First-principles data

- Hf$_{4}$NiIr$_{3}$ (space group I4/mmm): r2SCAN meta-GGA main component V$_{zz}$ of the EFG tensor at Hf -7.05 ×10²¹ V/m², abs(C$_{Q}$) for Hf 575 MHz, highest-frequency Hf NQR line 122 MHz, η of the EFG at Ni 0.00
- FrBi(SO$_{4}$)$_{2}$ (space group R$\bar{3}$): r2SCAN meta-GGA main component V$_{zz}$ of the EFG tensor at Fr 12.8 ×10²¹ V/m², η of the EFG at Fr 0.00, main component V$_{zz}$ of the EFG tensor at Bi -1.36 ×10²¹ V/m², η of the EFG at Bi 0.00, abs(C$_{Q}$) for Bi 13.8 MHz, highest-frequency Bi NQR line 2.30 MHz
- CaLa$_{2}$TiO$_{6}$ (space group R$\bar{3}$): r2SCAN meta-GGA main component V$_{zz}$ of the EFG tensor at Ca 3.10 ×10²¹ V/m², η of the EFG at Ca 0.00, abs(C$_{Q}$) for Ca 3.06 MHz, highest-frequency Ca NQR line 0.655 MHz, main component V$_{zz}$ of the EFG tensor at La 17.5 ×10²¹ V/m², η of the EFG at La 0.00
- perovskite-type LuRh$_{3}$B: r2SCAN meta-GGA main component V$_{zz}$ of the EFG tensor at Lu 0.00 ×10²¹ V/m², main component V$_{zz}$ of the EFG tensor at Rh -3.29 ×10²¹ V/m², η of the EFG at Rh 0.00, main component V$_{zz}$ of the EFG tensor at B 0.00 ×10²¹ V/m²
- Cs$_{2}$PdPo$_{2}$ (space group Immm): r2SCAN+rVV10 main component V$_{zz}$ of the EFG tensor at Cs 7.84 ×10²¹ V/m², η of the EFG at Cs 0.56, abs(C$_{Q}$) for Cs 0.650 MHz, highest-frequency Cs NQR line 0.135 MHz, main component V$_{zz}$ of the EFG tensor at Po -70.6 ×10²¹ V/m², η of the EFG at Po 0.09
- Y$_{2}$Mg$_{3}$Au$_{9}$ (space group C222): r2SCAN meta-GGA main component V$_{zz}$ of the EFG tensor at Y 2.42 ×10²¹ V/m², η of the EFG at Y 0.04
- AgV$_{2}$(PO$_{4}$)$_{3}$ (space group R$\bar{3}$c): r2SCAN+U main component V$_{zz}$ of the EFG tensor at P 0.90 ×10²¹ V/m², η of the EFG at P 0.25
- SrZnZr$_{2}$N$_{4}$ (space group Cmcm): r2SCAN meta-GGA main component V$_{zz}$ of the EFG tensor at Sr -3.63 ×10²¹ V/m², η of the EFG at Sr 0.63, abs(C$_{Q}$) for Sr 26.8 MHz, highest-frequency Sr NQR line 4.32 MHz, main component V$_{zz}$ of the EFG tensor at Zn -2.91 ×10²¹ V/m², η of the EFG at Zn 0.72
- C$_{10}$H$_{24}$Br$_{2}$GeP$_{2}$ (space group C2/c): r2SCAN+rVV10 main component V$_{zz}$ of the EFG tensor at Ge -14.0 ×10²¹ V/m², η of the EFG at Ge 0.96, abs(C$_{Q}$) for Ge 66.5 MHz, highest-frequency Ge NQR line 10.2 MHz, main component V$_{zz}$ of the EFG tensor at P -3.72 ×10²¹ V/m², η of the EFG at P 0.32
- SrYCuSe2S (space group Cmcm): r2SCAN meta-GGA main component V$_{zz}$ of the EFG tensor at Cu -0.27 ×10²¹ V/m², η of the EFG at Cu 0.26, abs(C$_{Q}$) for Cu 1.41 MHz, highest-frequency Cu NQR line 0.714 MHz, main component V$_{zz}$ of the EFG tensor at Se 8.88 ×10²¹ V/m², η of the EFG at Se 0.18
- Eu2In (space group Pnma): r2SCAN meta-GGA main component V$_{zz}$ of the EFG tensor at In 5.97 ×10²¹ V/m², η of the EFG at In 0.70, abs(C$_{Q}$) for In 112 MHz, highest-frequency In NQR line 17.8 MHz
- Ca$_{2}$Pt$_{3}$InSi$_{4}$ (space group P$\bar{4}$m2): r2SCAN meta-GGA main component V$_{zz}$ of the EFG tensor at Ca 1.46 ×10²¹ V/m², η of the EFG at Ca 0.32, abs(C$_{Q}$) for Ca 1.44 MHz, highest-frequency Ca NQR line 0.306 MHz, main component V$_{zz}$ of the EFG tensor at In -7.56 ×10²¹ V/m², η of the EFG at In 0.00
- Ta$_{5}$GaGe$_{2}$ (space group I4/mcm): r2SCAN meta-GGA main component V$_{zz}$ of the EFG tensor at Ga 4.33 ×10²¹ V/m², η of the EFG at Ga 0.00, abs(C$_{Q}$) for Ga 17.9 MHz, highest-frequency Ga NQR line 8.95 MHz, main component V$_{zz}$ of the EFG tensor at Ge 9.08 ×10²¹ V/m², η of the EFG at Ge 0.37
- Ti$_{3}$NiRh$_{2}$GaAl$_{2}$ (space group Amm2): r2SCAN meta-GGA main component V$_{zz}$ of the EFG tensor at Ga 5.37 ×10²¹ V/m², η of the EFG at Ga 0.15, abs(C$_{Q}$) for Ga 22.2 MHz, highest-frequency Ga NQR line 11.1 MHz, main component V$_{zz}$ of the EFG tensor at Al 1.41 ×10²¹ V/m², η of the EFG at Al 0.18
- Ni3AlB (space group P63/mmc): r2SCAN meta-GGA main component V$_{zz}$ of the EFG tensor at Ni 2.09 ×10²¹ V/m², η of the EFG at Ni 0.02, abs(C$_{Q}$) for Ni 8.18 MHz, highest-frequency Ni NQR line 4.09 MHz, main component V$_{zz}$ of the EFG tensor at Al -3.30 ×10²¹ V/m², η of the EFG at Al 0.00
- C20H14CuN10O14S4 (space group P-1): r2SCAN+rVV10 main component V$_{zz}$ of the EFG tensor at Cu -12.4 ×10²¹ V/m², η of the EFG at Cu 0.13, abs(C$_{Q}$) for Cu 66.0 MHz, highest-frequency Cu NQR line 33.1 MHz
- CuMoTeO$_{6}$ (space group P2$_{1}$2$_{1}$2): r2SCAN+U+rVV10 main component V$_{zz}$ of the EFG tensor at Cu -20.9 ×10²¹ V/m², η of the EFG at Cu 0.05, abs(C$_{Q}$) for Cu 111 MHz, highest-frequency Cu NQR line 55.6 MHz, main component V$_{zz}$ of the EFG tensor at Mo -9.90 ×10²¹ V/m², η of the EFG at Mo 0.59
- B2Rh5Ti2Zn (space group P4/mbm): r2SCAN meta-GGA main component V$_{zz}$ of the EFG tensor at Ti 2.87 ×10²¹ V/m², η of the EFG at Ti 0.47, abs(C$_{Q}$) for Ti 17.1 MHz, highest-frequency Ti NQR line 3.59 MHz, main component V$_{zz}$ of the EFG tensor at Zn 1.51 ×10²¹ V/m², η of the EFG at Zn 0.00
- ZnIn$_{2}$SnSb$_{4}$ (space group I$\bar{4}$2m): r2SCAN+rVV10 main component V$_{zz}$ of the EFG tensor at Zn 0.093 ×10²¹ V/m², η of the EFG at Zn 0.00, abs(C$_{Q}$) for Zn 0.273 MHz, highest-frequency Zn NQR line 0.082 MHz, main component V$_{zz}$ of the EFG tensor at In -0.87 ×10²¹ V/m², η of the EFG at In 0.00
- Cs$_{3}$Sr$_{2}$Br$_{4}$Cl$_{3}$ (space group Imm2): r2SCAN+rVV10 main component V$_{zz}$ of the EFG tensor at Sr 2.13 ×10²¹ V/m², η of the EFG at Sr 0.30, abs(C$_{Q}$) for Sr 15.7 MHz, highest-frequency Sr NQR line 2.60 MHz
- HfNiCuAl (space group P$\bar{6}$m2): r2SCAN meta-GGA main component V$_{zz}$ of the EFG tensor at Ni -0.60 ×10²¹ V/m², η of the EFG at Ni 0.00, abs(C$_{Q}$) for Ni 2.34 MHz, highest-frequency Ni NQR line 1.17 MHz, main component V$_{zz}$ of the EFG tensor at Cu -0.31 ×10²¹ V/m², η of the EFG at Cu 0.00
- RbYF4 (space group Cmcm): r2SCAN meta-GGA main component V$_{zz}$ of the EFG tensor at Rb 4.28 ×10²¹ V/m², η of the EFG at Rb 0.30, abs(C$_{Q}$) for Rb 13.8 MHz, highest-frequency Rb NQR line 7.01 MHz, main component V$_{zz}$ of the EFG tensor at Y -8.12 ×10²¹ V/m², η of the EFG at Y 0.12
- BaMn$_{2}$Se$_{3}$ (space group Cmcm): r2SCAN+rVV10 main component V$_{zz}$ of the EFG tensor at Ba -1.06 ×10²¹ V/m², η of the EFG at Ba 0.44, abs(C$_{Q}$) for Ba 6.05 MHz, highest-frequency Ba NQR line 3.12 MHz
- AuSbAs$_{2}$ (space group R3m): r2SCAN meta-GGA main component V$_{zz}$ of the EFG tensor at Sb -3.40 ×10²¹ V/m², η of the EFG at Sb 0.00, abs(C$_{Q}$) for Sb 44.6 MHz, highest-frequency Sb NQR line 13.4 MHz
- Ag$_{2}$BiAlS$_{4}$ (space group Pmn2$_{1}$): r2SCAN meta-GGA main component V$_{zz}$ of the EFG tensor at Ag 3.74 ×10²¹ V/m², η of the EFG at Ag 0.85, main component V$_{zz}$ of the EFG tensor at Bi -11.5 ×10²¹ V/m², η of the EFG at Bi 0.37, abs(C$_{Q}$) for Bi 118 MHz, highest-frequency Bi NQR line 19.4 MHz
- Ba$_{2}$GeSi$_{3}$ (space group Fmmm): r2SCAN meta-GGA main component V$_{zz}$ of the EFG tensor at Ge -12.0 ×10²¹ V/m², η of the EFG at Ge 0.39, abs(C$_{Q}$) for Ge 56.7 MHz, highest-frequency Ge NQR line 9.32 MHz
- CaLaIr$_{2}$Zn (space group Imm2): r2SCAN meta-GGA main component V$_{zz}$ of the EFG tensor at Ca -3.73 ×10²¹ V/m², η of the EFG at Ca 0.84, abs(C$_{Q}$) for Ca 3.68 MHz, highest-frequency Ca NQR line 0.728 MHz, main component V$_{zz}$ of the EFG tensor at La -12.9 ×10²¹ V/m², η of the EFG at La 0.51
- Tl$_{3}$Pr$_{2}$AcS$_{6}$ (space group C2/m): r2SCAN+rVV10 main component V$_{zz}$ of the EFG tensor at Ac 13.8 ×10²¹ V/m², η of the EFG at Ac 0.16
- Sr$_{3}$RhAu$_{2}$ (space group Pnma): r2SCAN meta-GGA main component V$_{zz}$ of the EFG tensor at Rh 5.31 ×10²¹ V/m²
- GaZr$_{4}$S$_{8}$ (space group F$\bar{4}$3m): r2SCAN meta-GGA main component V$_{zz}$ of the EFG tensor at Ga 0.00 ×10²¹ V/m², main component V$_{zz}$ of the EFG tensor at Zr 1.46 ×10²¹ V/m², η of the EFG at Zr 0.00, abs(C$_{Q}$) for Zr 6.21 MHz, highest-frequency Zr NQR line 1.86 MHz
- SrLaIn$_{2}$ (space group P2$_{1}$/m): r2SCAN meta-GGA main component V$_{zz}$ of the EFG tensor at Sr 0.97 ×10²¹ V/m², η of the EFG at Sr 0.75, abs(C$_{Q}$) for Sr 7.15 MHz, highest-frequency Sr NQR line 1.13 MHz, main component V$_{zz}$ of the EFG tensor at La 6.92 ×10²¹ V/m², η of the EFG at La 0.30
- FeHfCl$_{6}$ (space group C2/c): r2SCAN+U+rVV10 main component V$_{zz}$ of the EFG tensor at Fe 20.0 ×10²¹ V/m², η of the EFG at Fe 0.08, main component V$_{zz}$ of the EFG tensor at Hf 1.95 ×10²¹ V/m², η of the EFG at Hf 0.06, abs(C$_{Q}$) for Hf 159 MHz, highest-frequency Hf NQR line 34.1 MHz